Simulation summary

crystal & symmetry & functional & result \\
\hline
LaAg$_{3}$Al$_{2}$ & No. 191 & HSE12s & cell volume 123.8 Å³; number of formula units Z 1 \\
CaAu$_{2}$ & No. 191 & DFT-r2SCAN & cell volume (Z = 1) 67.74 Å³ \\